DFT results

Task: estimate the r2SCAN and HSE06 result for Ag2SnF7 in C2/c.
Answer: highest polar LO phonon frequency 582 cm-1

Q: What does PET-OMat-S (machine-learned potential) give for Zr$_{2}$W$_{2}$C$_{3}$ in Imm2?
A: The lowest Γ-point phonon frequency excluding acoustic modes (imaginary reported as negative) is 110.7 cm-1.

Task: estimate the PET-OMat-S (machine-learned potential) result for LaBiTe in P4/nmm.
Answer: lowest Γ-point phonon frequency excluding acoustic modes (imaginary reported as negative) 42.09 cm-1

Q: What does r2SCAN+rVV10 give for P63/mmc LiNbO2(0001) on C2/c Ta2O5(100)?
A: The work per unit area to separate the interface into two free surfaces is 1.20 J m⁻², the closest atomic contact across the interface is 1.91 Å and the interface dipole Δ is -2.83 eV.

Q: What does r2SCAN+rVV10 give for YScC in P2$_{1}$/m?
A: The fractional change in magnetic moment per fractional change in volume is 0.55 and the B is 68.9 GPa.

Q: What does r2SCAN+rVV10 give for the (301) surface of PbSe3 in P-421m?
A: The valence band maximum below the vacuum level is 5.19 eV.

Task: estimate the r2SCAN result for Ru$_{2}$RhGa$_{3}$ in Cmmm.
Answer: Ru 4d contribution to N(E$_{F}$) in states per eV per Ru atom 1.15, Rh 4d contribution to N(E$_{F}$) in states per eV per Rh atom 0.43, Ga 4s contribution to N(E$_{F}$) in states per eV per Ga atom 0.009 and Ga 4p contribution to N(E$_{F}$) in states per eV per Ga atom 0.10

Task: estimate the r2SCAN result for Cu3Au4Al in I4/mmm.
Answer: calculated density 14.1 g/cm3